Computed values

At the r2SCAN+D3(BJ) level, triclinic C6H12Se2 (P-1) shows a cell volume (Z = 2) of 414.7 Å³. At the r2SCAN meta-GGA level, orthorhombic YCuGa (Pnma) shows a cell volume (Z = 4) of 225.6 Å³ and a volume per atom of 18.80 Å³. At the vdW-DF2 level, HfAg3S4 (P-43m) shows a cell volume of 258.1 Å³ and a number of atoms in the cell of 8. At the HSE06 hybrid DFT level, monoclinic CuAl (P2/m) shows a cell volume of 81.51 Å³, a number of atoms in the cell of 6 and a volume per atom of 13.59 Å³. According to DFT (PBE), tetragonal CuGaSe2 (P4/mmm) has a cell volume (Z = 1) of 75.38 Å³. At the PET-OMat-S (machine-learned potential) level, CaBe2As2 (C2/m) shows a cell volume of 178.9 Å³ and a number of atoms in the cell of 10. According to r2SCAN+rVV10, C16H12F16I2N2 (P-1) has a cell volume (Z = 1) of 553.9 Å³. According to DFT-LDA, hexagonal MoPtSe4 (P-6m2) has a cell volume of 118.3 Å³ and a number of atoms in the cell of 6. At the LAK level, cubic LiZnP (F-43m) shows a cell volume (12 atoms) of 191.6 Å³. According to mBEEF, Mg3AuGa3Ge2 (P-62m) has a cell volume of 162.9 Å³ and a number of atoms in the cell of 9. According to r2SCAN meta-GGA, tetragonal Li2BaSrH6 (P4/mmm) has a cell volume of 118.7 Å³, a number of atoms in the cell of 10 and a volume per atom of 11.87 Å³. According to PBEsol+D3, ZnAl2Se4 (C2) has a cell volume of 320.4 Å³ and a number of atoms in the cell of 14. At the r2SCAN meta-GGA level, hexagonal YFe3Si2 (P6/mmm) shows a cell volume (6 atoms) of 86.10 Å³ and a volume per atom of 14.35 Å³. According to PET-OMAD-S (machine-learned potential), YLuO3 (P-3m1) has a cell volume (Z = 2) of 128.3 Å³. At the r2SCAN+rVV10 level, orthorhombic Nd4CS2 (Cmmm) shows a cell volume of 359.2 Å³ and a number of formula units Z of 2. According to r2SCAN meta-GGA, K2Sr8Si3S5 (Fmm2) has a cell volume (72 atoms) of 2171 Å³ and a volume per atom of 30.15 Å³. At the DFT (PBEsol) level, B11 TiAg (P4/nmm) shows a cell volume (Z = 2) of 66.44 Å³ and a volume per atom of 16.61 Å³. According to MACE-MPA-0 (machine-learned potential), MnCoNi2Al4 (P4/mmm) has a cell volume (8 atoms) of 96.65 Å³. According to r2SCAN meta-GGA, orthorhombic CoPS (Pmn21) has a cell volume of 80.64 Å³, a number of atoms in the cell of 6 and a volume per atom of 13.44 Å³. At the DFT (PBE) level, Al2S3 (Cc) shows a cell volume of 450.4 Å³ and a number of atoms in the cell of 20. According to DFT (PBEsol), hexagonal Ni2Ge (P63/mmc) has a cell volume of 68.45 Å³, a number of formula units Z of 2 and a volume per atom of 11.41 Å³. According to r2SCAN+rVV10, tetragonal BaSnGeF (P4/nmm) has a cell volume of 194.6 Å³ and a number of formula units Z of 2. According to CHGNet 0.3.0+D3(BJ) (machine-learned potential), SnCdO2 (P4mm) has a cell volume of 63.31 Å³, a number of formula units Z of 1 and a volume per atom of 15.83 Å³. According to DFT (PBE), rhombohedral SmZn3 (R-3m) has a cell volume (hexagonal axes, Z = 9) of 680.8 Å³. At the DFT (PBE) level, orthorhombic V2OsP2 (Pnnm) shows a cell volume of 262.8 Å³ and a number of formula units Z of 4. According to r2SCAN+rVV10, cubic Cs2NaSbBr6 (Fm-3m) has a cell volume (Z = 4) of 1421 Å³. According to r2SCAN meta-GGA, kesterite Cu2CdGeS4 has a cell volume of 317.6 Å³, a number of formula units Z of 2 and a volume per atom of 19.85 Å³. According to PET-OMat-S (machine-learned potential), monoclinic Ti2PdNiSi4 (Pm) has a cell volume (8 atoms) of 110.7 Å³. At the r2SCAN meta-GGA level, C15 CaPt2 (Fd-3m) shows a cell volume (Z = 8) of 448.1 Å³. According to r2SCAN meta-GGA, rhombohedral WMn3Si4 (R3) has a cell volume (hexagonal axes, 24 atoms) of 308.9 Å³ and a volume per atom of 12.87 Å³. According to DFT (PBEsol), tetragonal TaO2 (I41/amd) has a cell volume of 139.5 Å³ and a number of formula units Z of 4. According to r2SCAN+D4, cubic IrSeBr (F-43m) has a cell volume (48 atoms) of 1170 Å³.